{"formula": "Ag2SnTe2Se", "sg": "Cmc21", "xc": "HSE06 + spin-orbit coupling", "S_c (undoped, 300 K) [μV/K]": -450, "S_c (undoped, 600 K) [μV/K]": -242, "S_c (undoped, 900 K) [μV/K]": -159}
{"formula": "Bi2 O6 Ti1 Zn1", "sg": "Cm", "xc": "r2SCAN + spin-orbit coupling", "undoped Seebeck coefficient at 900 K [μV/K]": -276}
{"formula": "Ag2 Ba1 S3 Se1 Sn1", "sg": "P1", "xc": "HSE06 + spin-orbit coupling", "Seebeck coefficient S of the undoped material in its most conductive direction at 600 K [μV/K]": -289, "Seebeck coefficient S of the undoped material in its most conductive direction at 900 K [μV/K]": -184, "thermoelectric power of the undoped crystal along its second-best conducting axis at 600 K [μV/K]": 10, "thermoelectric power of the undoped crystal along its second-best conducting axis at 900 K [μV/K]": 56, "Seebeck coeff. (intrinsic, 3rd most conductive direction, 600 K) [μV/K]": -287, "Seebeck coeff. (intrinsic, 3rd most conductive direction, 900 K) [μV/K]": -187}
{"formula": "Ge1 P2 Se6", "sg": "R3", "xc": "HSE06 + spin-orbit coupling", "intrinsic a-axis thermopower at 600 K [μV/K]": -512, "intrinsic a-axis thermopower at 900 K [μV/K]": -319, "S_c (undoped, 600 K) [μV/K]": -790, "S_c (undoped, 900 K) [μV/K]": -540}
{"formula": "Sb2AsS2", "sg": "C2/m", "xc": "HSE06 + spin-orbit coupling", "Seebeck coefficient S of the undoped material in its most conductive direction at 300 K [μV/K]": -584, "Seebeck coefficient S of the undoped material in its most conductive direction at 600 K [μV/K]": -360, "Seebeck coefficient S of the undoped material in its most conductive direction at 900 K [μV/K]": -288, "thermoelectric power of the undoped crystal along its second-best conducting axis at 300 K [μV/K]": 766, "thermoelectric power of the undoped crystal along its second-best conducting axis at 600 K [μV/K]": 464, "thermoelectric power of the undoped crystal along its second-best conducting axis at 900 K [μV/K]": 326}
{"formula": "In1 S1", "sg": "R-3m", "xc": "r2SCAN + spin-orbit coupling", "undoped Seebeck coefficient at 600 K [μV/K]": -406, "undoped Seebeck coefficient at 900 K [μV/K]": -276}
{"formula": "Ag2 Ba1 S1 Se3 Sn1", "sg": "P1", "xc": "r2SCAN + spin-orbit coupling", "remark": "The undoped crystal's own electrons and holes change the coefficient by 10 μV/K or more up to 10¹⁸ per cm³ at 600 K and up to 10¹⁹ at 900 K, and the second set's often at heavier doping and lower temperature too. Those values hang on the gap, and on giving electrons and holes the same relaxation time. r2SCAN usually makes a gap too narrow. HSE06 gives these bands a gap of 0.98 eV", "undoped Seebeck coefficient at 300 K [μV/K]": -143, "undoped Seebeck coefficient at 600 K [μV/K]": -68, "undoped Seebeck coefficient at 900 K [μV/K]": -12}
{"formula": "Ag1 Er1 Si1", "sg": "P-62m", "xc": "HSE06", "undoped Seebeck coefficient at 300 K [μV/K]": -18, "undoped Seebeck coefficient at 600 K [μV/K]": -19, "undoped Seebeck coefficient at 900 K [μV/K]": -13}
{"formula": "Ca3 O1 Si1", "sg": "Pnma", "xc": "HSE06 + spin-orbit coupling", "S_c (undoped, 600 K) [μV/K]": 46, "S_c (undoped, 900 K) [μV/K]": 59}
{"formula": "Pb1 Sn3 Te4", "sg": "Cmmm", "xc": "HSE06 + spin-orbit coupling", "intrinsic a-axis thermopower at 300 K [μV/K]": 26, "intrinsic a-axis thermopower at 600 K [μV/K]": 38, "intrinsic a-axis thermopower at 900 K [μV/K]": 58, "intrinsic b-axis thermopower at 300 K [μV/K]": 37, "intrinsic b-axis thermopower at 600 K [μV/K]": 45, "intrinsic b-axis thermopower at 900 K [μV/K]": 66}
{"formula": "Ba2 Bi1 Sb1 Zn1", "sg": "Cmc21", "xc": "HSE06 + spin-orbit coupling", "S_c (undoped, 300 K) [μV/K]": -384, "S_c (undoped, 600 K) [μV/K]": -201, "S_c (undoped, 900 K) [μV/K]": -113}
{"formula": "Ba3CrN3", "sg": "P63/m", "xc": "r2SCAN + spin-orbit coupling", "remark": "The undoped crystal's own electrons and holes change the coefficient by 10 μV/K or more up to 10²⁰ per cm³ at 300 K, up to 10²¹ at 600 K and up to 10²¹ at 900 K, and the second set's often at heavier doping and lower temperature too. Those values, of which some even have their sign reversed, hang on the overlap, and on giving electrons and holes the same relaxation time. r2SCAN can close a real gap. HSE06 gives these bands no gap", "intrinsic a-axis thermopower at 300 K [μV/K]": -24, "intrinsic a-axis thermopower at 600 K [μV/K]": -41, "intrinsic a-axis thermopower at 900 K [μV/K]": -44, "S_c (undoped, 300 K) [μV/K]": -13, "S_c (undoped, 600 K) [μV/K]": -20, "S_c (undoped, 900 K) [μV/K]": -28}
{"formula": "tetragonal TlSe", "sg": "I4/mcm", "xc": "HSE06 + spin-orbit coupling", "undoped Seebeck coefficient at 300 K [μV/K]": -268, "undoped Seebeck coefficient at 600 K [μV/K]": -173, "undoped Seebeck coefficient at 900 K [μV/K]": -143}
{"formula": "Ag2HgGeTeS3", "sg": "Cm", "xc": "HSE06 + spin-orbit coupling", "undoped Seebeck coefficient at 600 K [μV/K]": -419, "undoped Seebeck coefficient at 900 K [μV/K]": -281}
{"formula": "Sc2Te3", "sg": "P21/m", "xc": "r2SCAN + spin-orbit coupling", "remark": "The undoped crystal's own electrons and holes change the coefficient by 10 μV/K or more up to 10¹⁸ per cm³ at 300 K, up to 10¹⁹ at 600 K and up to 10²⁰ at 900 K, and the second set's often at heavier doping and lower temperature too. Those values hang on the gap, and on giving electrons and holes the same relaxation time. r2SCAN usually makes a gap too narrow. HSE06 gives these bands a gap of 0.56 eV", "Seebeck coefficient S of the undoped material in its most conductive direction at 300 K [μV/K]": 140, "Seebeck coefficient S of the undoped material in its most conductive direction at 900 K [μV/K]": -22, "thermoelectric power of the undoped crystal along its second-best conducting axis at 900 K [μV/K]": 12}
{"formula": "Ag1 Al2 Cu1 Se4", "sg": "I-42m", "xc": "HSE06 + spin-orbit coupling", "intrinsic a-axis thermopower at 900 K [μV/K]": -679, "S_c (undoped, 900 K) [μV/K]": -656}